When Cs3SnTe3 in C2/c is calculated with HSE06, the computed band gap E_g is 1.87 eV.
When InSb3Se6 in P21/m, monoclinic is calculated with PBEsol, the computed band gap E_g is 0.33 eV.